Computed values

| formula | space group | method | volume of the unit cell (Z = 4) [Å³] |
|---|---|---|---|
| KAg11V4O16 | No. 61 | DFT-PBEsol | 1783 |